Computed values

## DyCuOSe (P4/nmm, No. 129)
r2SCAN+SOC results
S_a (undoped, 900 K): -530 μV K⁻¹
Seebeck tensor component S_cc at 900 K without doping: -842 μV K⁻¹

## HfGa2 (I41/amd)
r2SCAN+SOC results
remark: The undoped crystal's own electrons and holes change the coefficient by 10 μV/K or more up to 10²¹ per cm³ at 300 K, up to 10²¹ at 600 K and up to 10²¹ at 900 K, and the second set's often at heavier doping and lower temperature too. Those values hang on the overlap, and on giving electrons and holes the same relaxation time. HSE06 gives these bands no gap
thermopower S (undoped, T = 900 K): 12 μV K⁻¹

## Ag2MgSnSe4 (I-4, No. 82)
HSE06+SOC results
thermopower S (undoped, T = 900 K): -526 μV K⁻¹

## YPS (Pnma, No. 62)
r2SCAN+SOC results
remark: The undoped crystal's own electrons and holes change the coefficient by 10 μV/K or more up to 10¹⁹ per cm³ at 600 K and up to 10²⁰ at 900 K, and the second set's often at heavier doping and lower temperature too. Those values, of which some even have their sign reversed, hang on the gap, and on giving electrons and holes the same relaxation time. r2SCAN usually makes a gap too narrow. HSE06 gives these bands a gap of 0.89 eV
S_a (undoped, 300 K): -759 μV K⁻¹
S_a (undoped, 600 K): -443 μV K⁻¹
S_a (undoped, 900 K): -331 μV K⁻¹
intrinsic Seebeck coefficient along the b axis at room temperature: -285 μV K⁻¹
intrinsic Seebeck coefficient along the b axis at 600 K: -143 μV K⁻¹
intrinsic Seebeck coefficient along the b axis at 900 K: -95 μV K⁻¹

## Hg2SnSiP4 (I-4, No. 82)
HSE06+SOC results
S_a (undoped, 900 K): -444 μV K⁻¹
Seebeck tensor component S_cc at 900 K without doping: -394 μV K⁻¹

## AgHg2AlSe4 (I-42m, No. 121)
HSE06+SOC results
thermopower S (undoped, T = 600 K): -620 μV K⁻¹
thermopower S (undoped, T = 900 K): -409 μV K⁻¹

## AuIn5S8 (F-43m, No. 216)
r2SCAN+SOC results
remark: The undoped crystal's own electrons and holes change the coefficient by 10 μV/K or more up to 10²⁰ per cm³ at 300 K, up to 10²⁰ at 600 K and up to 10²¹ at 900 K, and the second set's often at heavier doping and lower temperature too. Those values, of which some even have their sign reversed, hang on the gap, and on giving electrons and holes the same relaxation time. r2SCAN usually makes a gap too narrow. HSE06 gives these bands a gap of 0.56 eV
thermopower S (undoped, T = 300 K): -104 μV K⁻¹
thermopower S (undoped, T = 600 K): -82 μV K⁻¹
thermopower S (undoped, T = 900 K): -79 μV K⁻¹

## tetragonal AgInSe2
r2SCAN+SOC results
remark: The undoped crystal's own electrons and holes change the coefficient by 10 μV/K or more up to 10¹⁸ per cm³ at 600 K and up to 10¹⁹ at 900 K, and the second set's often at heavier doping and lower temperature too. Those values, of which some even have their sign reversed, hang on the gap, and on giving electrons and holes the same relaxation time. r2SCAN usually makes a gap too narrow. HSE06 gives these bands a gap of 0.90 eV
thermopower S (undoped, T = 300 K): -467 μV K⁻¹
thermopower S (undoped, T = 600 K): -253 μV K⁻¹
thermopower S (undoped, T = 900 K): -175 μV K⁻¹